{"formula": "SrPdTe", "sg": "I4₁md, tetragonal", "xc": "r2SCAN+rVV10", "unit-cell volume (12 atoms) [Å³]": 321.4, "volume per atom [Å³]": 26.78}
{"formula": "TiAu₂", "sg": "I4/mmm, tetragonal", "xc": "DFT-r2SCAN", "unit-cell volume [Å³]": 101.3, "number of atoms in the cell": 6, "volume per atom [Å³]": 16.89}
{"formula": "TiNb2Pt", "sg": "Ama2", "xc": "DFT-PBEsol", "unit-cell volume (Z = 4) [Å³]": 262.7, "volume per atom [Å³]": 16.42}
{"formula": "HfMn2Al5", "sg": "I4/mmm", "xc": "DFT-r2SCAN", "unit-cell volume [Å³]": 242.7, "number of formula units Z": 2}
{"formula": "SnIrO₄", "sg": "Cmmm, orthorhombic", "xc": "r2SCAN+rVV10", "unit-cell volume (12 atoms) [Å³]": 136.7}
{"formula": "beta-Ag2Te", "sg": "P21/c", "xc": "r2SCAN+rVV10", "unit-cell volume [Å³]": 278.8, "number of atoms in the cell": 12, "volume per atom [Å³]": 23.23}
{"formula": "KLiP2O6", "sg": "C2/c", "xc": "DFT-r2SCAN", "unit-cell volume [Å³]": 2242, "number of atoms in the cell": 160}
{"formula": "LiZn₂BS₄", "sg": "Pmn2₁, orthorhombic", "xc": "DFT-r2SCAN", "unit-cell volume (Z = 2) [Å³]": 277.4}
{"formula": "CsH2I", "sg": "Pmmn", "xc": "r2SCAN+D3(BJ)", "unit-cell volume [Å³]": 245.1, "number of atoms in the cell": 8}
{"formula": "NdTeF", "sg": "P4/nmm, tetragonal", "xc": "DFT-PBEsol", "unit-cell volume [Å³]": 128.7, "number of formula units Z": 2}
{"formula": "In₄Ga₄Sb₃AsBi₄", "sg": "R3m, rhombohedral", "xc": "PET-OMAD-S (machine-learned potential)", "unit-cell volume (hexagonal axes) [Å³]": 1554, "number of formula units Z": 3, "volume per atom [Å³]": 32.37}
{"formula": "ordered SrAuSi₀.₅Ge₀.₅", "sg": "Pmm2, orthorhombic", "xc": "DFT-PBEsol", "unit-cell volume (6 atoms) [Å³]": 145.0}
{"formula": "Pb7BeI16", "sg": "Cm", "xc": "rev-vdW-DF2", "unit-cell volume [Å³]": 2028, "number of formula units Z": 2}
{"formula": "NaLuO₂", "sg": "C2, monoclinic", "xc": "DFT-r2SCAN", "unit-cell volume [Å³]": 302.9, "number of formula units Z": 6}
{"formula": "Cs₂CaH₄", "sg": "I4/mmm, tetragonal", "xc": "DFT-r2SCAN", "unit-cell volume (14 atoms) [Å³]": 327.2}
{"formula": "Ti₂NbMoS₈", "sg": "Pmm2, orthorhombic", "xc": "r2SCAN+rVV10", "unit-cell volume [Å³]": 229.7, "number of atoms in the cell": 12}